DFT results

Within DFT-r2SCAN, tetragonal YHfGe (I4/mmm) is found to have an occupation n_4p per Ge atom of 3.2 and a DOS-weighted average of E − E_F over occupied Ge 4p states of -2.49 eV.
Within DFT-r2SCAN, La3Pd3Zn (Cmcm) is found to have an occupation n_5d per La atom of 2.2, a DOS-weighted average of E − E_F over occupied La 5d states of -2.06 eV, an occupation n_4f per La atom of 0.2, a DOS-weighted average of E − E_F over occupied La 4f states of -2.16 eV, an occupation n_4d per Pd atom of 9.3 and a DOS-weighted average of E − E_F over occupied Pd 4d states of -3.42 eV.
Within DFT-r2SCAN, orthorhombic ScNiGe₂ (Immm) is found to have an occupation n_4p per Ge atom of 3.0 and a DOS-weighted average of E − E_F over occupied Ge 4p states of -3.81 eV.
tetragonal Sr₂Mn₃Sb₂O₂ (I4/mmm) was studied in DFT-r2SCAN, where its occupation n_3d per Mn atom equals 5.4, its DOS-weighted average of E − E_F over occupied Mn 3d states equals -3.90 eV, its occupation n_5s per Sb atom equals 1.7, its DOS-weighted average of E − E_F over occupied Sb 5s states equals -10.30 eV, its occupation n_5p per Sb atom equals 4.5 and its DOS-weighted average of E − E_F over occupied Sb 5p states equals -3.36 eV.